Computed values

[optB88-vdW] Hf4TlGaN2 in P-6m2: density of states within about 0.2 eV of the Fermi level = 0.311 states/eV per atom
[PBEsol] trigonal Ir6CoFe2 in P-31m, #162: density of states within about 0.2 eV of the Fermi level = 1.031 states/eV per atom, spin polarisation near the Fermi level = -10.35 %, largest spin moment on one atom = 2.466 μB
[AM05] orthorhombic AgCd5Pd2 in Cmmm, #65: density of states within about 0.2 eV of the Fermi level = 0.322 states/eV per atom
[LDA] orthorhombic SnInAg2Ba in Imm2, #44: density of states within about 0.2 eV of the Fermi level = 0.485 states/eV per atom
[BEEF-vdW] tetragonal GaNi2Mo in P4/mmm, #123: density of states within about 0.2 eV of the Fermi level = 0.885 states/eV per atom
[HSE06] monoclinic Ni3ZrGe2Si2 in Pm, #6, shear strain of +1.8% between the [010] and [100] directions: density of states within about 0.2 eV of the Fermi level = 0.258 states/eV per atom, energy relative to the unstrained cell = 0.916 meV/atom, shear stress = 1.133 GPa
[HSE06] rhombohedral AlMo3Nb3Hf in R3, #146 (remark: doubtful: the average over energy may be far from the value at the Fermi level itself, and can even change the other way): density of states within about 0.2 eV of the Fermi level = 0.287 states/eV per atom
[BEEF-vdW] orthorhombic VPSe in Immm, #71, with the lattice vectors of NbPSe: density of states within about 0.2 eV of the Fermi level = 0.932 states/eV per atom, spin polarisation near the Fermi level = 22.44 %, largest spin moment on one atom = 0.262 μB
[LDA] tetragonal AlRuMn in P4/nmm, #129: density of states within about 0.2 eV of the Fermi level = 1.050 states/eV per atom
[HSEsol] La3Y2 in R-3m: density of states within about 0.2 eV of the Fermi level = 1.032 states/eV per atom
[LDA] Ti2NAs in R3m: density of states within about 0.2 eV of the Fermi level = 0.226 states/eV per atom, mean Fermi velocity = 3.703 10⁵ m/s
[MS-PBEl] HfNbAg in I4mm: density of states within about 0.2 eV of the Fermi level = 0.673 states/eV per atom, mean Fermi velocity = 4.108 10⁵ m/s
[PBEsol] hexagonal IrMo in P-6m2, #187: density of states within about 0.2 eV of the Fermi level = 0.757 states/eV per atom, mean Fermi velocity = 5.918 10⁵ m/s, Drude plasma energy (mean over directions) = 7.420 eV, Drude plasma energy (in the basal plane) = 7.537 eV, Drude plasma energy (along c) = 7.179 eV, resistivity times mean free path, ρλ (mean over directions) = 5.850 10⁻¹⁶ Ω m²
[r2SCAN] Ni2AgCuIn2 in P-6m2: density of states within about 0.2 eV of the Fermi level = 0.471 states/eV per atom
[AM05] hexagonal ZnHf2N in P63/mmc, #194: density of states within about 0.2 eV of the Fermi level = 0.390 states/eV per atom
[revTPSS] Au3Mg in I4/mmm: density of states within about 0.2 eV of the Fermi level = 0.295 states/eV per atom, mean Fermi velocity = 11.63 10⁵ m/s